DFT results

We ran r2SCAN+rVV10 on Cs2PdBr3F (space group Amm2) and found that its V$_{zz}$ at the Cs nucleus is 6.00 ×10²¹ V/m², its η$_{Q}$(Cs) is 0.44, its absolute value of eQV_zz/h at the cesium nucleus is 0.498 MHz, its frequency of the uppermost Cs NQR line is 0.105 MHz, its V$_{zz}$ at the F nucleus is 13.0 ×10²¹ V/m² and its η$_{Q}$(F) is 0.16.